formula; space group; case; functional; remark; result
LaMgAu4Sn2; R-3m; -; r2SCAN; -; "unscreened plasma frequency 4.27 eV; Fermi velocity vF (rms) 6.96 ×10⁵ m/s; figure of merit ρ0λ 20.2 ×10⁻¹⁶ Ω m²; minimum unscreened plasma frequency 3.59 eV; maximum plasma frequency 4.57 eV; figure of merit ρλ along the optimal transport axis 17.9 ×10⁻¹⁶ Ω m²"
Mo4GaSnC2; P-6m2; -; r2SCAN; -; "interband contribution to ε2 at 0.5 eV 52; interband contribution to ε2 at 0.75 eV 50; interband contribution to ε2 at 1 eV 36; interband contribution to ε2 at 1.25 eV 28; interband contribution to ε2 at 1.5 eV 31; interband contribution to ε2 at 2 eV 18"
MgCo6As2P2; Amm2, no. 38; -; HSE06; -; "maximum absolute site-projected moment within Co spheres 1.48 μ_B; maximum absolute site-projected moment within P spheres 0.10 μ_B"
Ga4TeS3; P3m1, no. 156; -2.25% biaxial strain in the (0001) plane, other dimensions held; ωB97X; -; calculated Eg 4.8 eV
monoclinic MnSb2S4; C2/m, no. 12; (10-2) surface plane, outermost layer S, subsurface S, S and Sb, from the bulk band edges; r2SCAN+rVV10; -; E_vac − E_VBM 5.3 eV
diamond cubic silicon; Fd-3m, no. 227; Al(Si)-Na(i) complex; HSE06; shallow levels aren't counted; energetically favoured charge state throughout the gap 0 e
NaCuTiS3; Pnma, no. 62; N(S) center, site 4c at 0.09 0.25 0.57, in the growth that favours it most; r2SCAN with HSE06 band edges; -; "E_f(q = +1, EF = E_VBM) 2.08 eV; E_f(q = 0, EF = E_VBM) 1.71 eV; E_f(q = -1, EF = E_VBM) 1.78 eV"
TiMoN2; P-6m2, no. 187; neutral V(N) center, N-rich; r2SCAN; -; ΔEf 3.7 eV